First-principles data

compound; symmetry; case; theory; result
Na9FeMo6O24; R-3, no. 148; -; r2SCAN+U; "distance to the convex hull 19 meV per atom; density 3.38 g/cm³"
Cu2HfTe3; C2/m, no. 12; Nb_{Hf}, in the growth that favours it most; r2SCAN with HSE06 band edges; energy of defect formation with the Fermi level at the gap centre 0.86 eV
orthorhombic MgGeN2; -; free holes; HSE06+SOC; highest power factor normalised by the relaxation time at 300 K with a Seebeck coefficient of magnitude no less than 100 microvolts per K 7.8 ×10¹⁰ W/(m K² s)
ZnGaON; Pca21, no. 29; negative charge carriers (e⁻); r2SCAN+SOC; "peak τ-scaled power factor σS²/τ at 300 K 1.8 ×10¹⁰ W/(m K² s); peak τ-scaled power factor σS²/τ at 600 K 4.8 ×10¹⁰ W/(m K² s); peak τ-scaled power factor σS²/τ at 900 K 8.7 ×10¹⁰ W/(m K² s)"
monoclinic HfO2; P21/c; In on Hf's site next to Si on Hf's site; HSE; "pairing energy ((In_{Hf}–Si_{Hf})^{×} formed from In_{Hf}′ + Si_{Hf}^{•}, positive if bound) 0.77 eV; pairing energy ((In_{Hf}–Si_{Hf})′ formed from In_{Hf}′ + Si_{Hf}^{×}, positive if bound) 0.35 eV"
AlCO4; P-1, no. 2; -; r2SCAN+rVV10; "maximum local magnetic moment 0.57 μ_B; magnetic polarization J 0.03 T; energy gain of the FM state over the most stable alternative spin configuration -10 meV per magnetic atom"
Mg3Pd3Zn2; Immm; -; GGA-PBEsol; Debye characteristic temperature from elastic data 336.7 K
full-Heusler Co2TiSn; -; -; r²SCAN; local spin moment on Ti 0.24 μ_B